Calculated properties

We ran r²SCAN on a self-trapped electron polaron in α-ZrW₂O₈ and found that its trapping energy is 0.49 eV, its level below conduction band is 1.47 eV, its distortion energy is 0.98 eV and its hopping barrier is 0.21 eV.

We ran r2SCAN with hybrid band edges on 4H-SiC with an AlO₁.₀₉N₀.₂₇ overlayer (remark: a learned potential made the glass) and found that its hole barrier is 2.185 eV.

When YFe2B2 in I4/mmm is calculated with r²SCAN, the absorption of a small sphere in water (400 to 700 nm) is 14 μm²/μm³ and the absorption of a small sphere in water (700 to 1350 nm) is 5.8 μm²/μm³.

We ran r²SCAN on MgRuZn₄ in Immm and found that its bulk modulus is 119 GPa.

We ran HSE on Ni(SeO₃)₂ in P2₁/c and found that its electronic permittivity is 5.39, its refractive index is 2.32, its birefringence is 0.289, its reflectance below the gap is 0.158 and its electronic polarisability is 16.6 Å³ per formula unit.

We ran r2SCAN+rVV10 on a-Ti₀.₃₈Zr₀.₃Nb₀.₁₉Si₀.₁₃O₂.₀₉₅ (remark: a learned potential made the glass) and found that its density is 4.36 g/cm³.

We ran HSE on N on O's site next to Ta on Zr's site in monoclinic ZrO2 in P21/c (remark: N_O–Ta_Zr(+8) may not be converged) and found that its binding energy (positive if they attract) (N_O(+5) + Ta_Zr(+1) + 2 h⁺ → N_O–Ta_Zr(+8)) is -0.92 eV.

We ran r²SCAN on V3Mo5N8 in P-3m1 and found that its lattice constant a is 5.627 Å and its lattice constant c is 5.520 Å.

We ran r2SCAN+rVV10 on KAuBr₂Cl₂ in C2/c and found that its electron density of states mass is 5.7 m_e, its effective density of conduction states at 300 K is 3.4e+20 per cm³, its distance to the next conduction band is 0.00 eV, its hole mass is 1.4 m_e, its hole density of states mass is 6.2 m_e and its effective density of valence states at 300 K is 3.9e+20 per cm³.

We ran HSE on TaPt₂ in I4/mmm and found that its bulk modulus is 276 GPa.

We ran r²SCAN on TiIrZnAl in F-43m and found that its elastic constant (C11) is 205 GPa, its elastic constant (C12) is 175 GPa and its elastic constant (C44) is 122 GPa.

We ran a learned potential, harmonic, on a structure that the potential relaxed and DFT didn't on Ba4CaCu2O6(CO3) in Amm2 and found that its lowest optical phonon at Γ (negative if imaginary) by a learned potential is 57 cm⁻¹, its highest phonon at Γ without the LO shift by a learned potential is 1446 cm⁻¹, its lowest phonon among the waves that double the cell (negative if imaginary) by a learned potential is -14 cm⁻¹ and its top of the phonon spectrum by a learned potential is 1484 cm⁻¹.

We ran HSE on Ba₂MnZn₂P₂O₂ in I4/mmm and found that its energy of formation is -1.47 eV per atom.

We ran r2SCAN+rVV10 on the (1 1 0) facet of ordered Mg₀.₅Zn₀.₅Se in Pmc2₁ (top layer MgZnSe₂, then MgZnSe₂) and found that its calculated gap at face is 2.37 eV.

When Y₂Zr₂N₃ in C2/m is calculated with r²SCAN, the reflectance (450 nm) is 37 %, the reflectance (550 nm) is 40 %, the reflectance (633 nm) is 40 % and the reflectance (650 nm) is 42 %.

When Ag2Sc2HfS6 in P-31m is calculated with HSE06+SOC, the undoped Seebeck coefficient (a, 900 K) is -86 μV/K and the undoped Seebeck coefficient (c, 900 K) is 616 μV/K.